Calculated properties

When Co31Pt9Cu6Ge2 (No. 156) is calculated with r²SCAN, the volume of the conventional unit cell (48 atoms) is 574.1 Å³.
We ran r²SCAN+D4 on trichloroisocyanuric acid (No. 155) and found that its volume of the conventional unit cell (hexagonal axes, 36 atoms) is 609.5 Å³.